We ran MACE-MPA-0 (machine-learned potential) on orthorhombic gadolinium scandate (GdScO3) in Pmm2, no. 25 and found that its unit-cell volume is 73.26 Å³ and its number of atoms in the cell is 5.
When Mn2SnSe4 in I-42m is calculated with PET-OMat-S (machine-learned potential) (remark: doubtful: it relaxed to a cell whose proportions differ from the given one's by over 8%), the unit-cell volume is 400.2 Å³ and the number of formula units Z is 2.
When hexagonal aluminum monotelluride (AlTe) in P63/mmc, no. 194 is calculated with rev-vdW-DF2, the unit-cell volume (8 atoms) is 251.3 Å³.
When monoclinic TaVO5 in P2/m, no. 10 is calculated with PET-OMat-S (machine-learned potential), the unit-cell volume is 186.4 Å³, the number of atoms in the cell is 14 and the volume per atom is 13.31 Å³.
We ran MACE-MPA-0 (machine-learned potential) on hexagonal Nb4VC2N3 in P-6m2, no. 187 and found that its unit-cell volume is 108.2 Å³ and its number of formula units Z is 1.
When monoclinic MgHfSiO5 in C2/c, no. 15 is calculated with SevenNet-0+D3(BJ) (machine-learned potential), the unit-cell volume is 410.5 Å³, the number of atoms in the cell is 32 and the volume per atom is 12.83 Å³.
When orthorhombic AgCu4CoSn2 in Pmm2, no. 25 is calculated with r2SCAN (remark: doubtful: the cells may be in different spin or electronic states, so their differences needn't come from the stated change), the unit-cell volume (Z = 1) is 118.6 Å³.
We ran r2SCAN+rVV10 on cubic Cs2LiAcCl6 in Fm-3m, no. 225 and found that its unit-cell volume is 1248 Å³ and its number of atoms in the cell is 40.
When monoclinic BaMg3TiN4 in Cm, no. 8 is calculated with r2SCAN, the unit-cell volume (18 atoms) is 250.7 Å³.
When rhombohedral Ba2LaSbO6 in R-3, no. 148 is calculated with PBEsol, the unit-cell volume (hexagonal axes, 30 atoms) is 476.9 Å³ and the volume per atom is 15.90 Å³.
We ran r2SCAN on rhombohedral CuMg8Al15O32 in R-3m, no. 166 and found that its unit-cell volume (hexagonal axes) is 1593 Å³ and its number of formula units Z is 3.
We ran HSE06+D3(BJ) on Hf2SnS3Se3 in P3m1 and found that its unit-cell volume is 201.3 Å³ and its number of atoms in the cell is 9.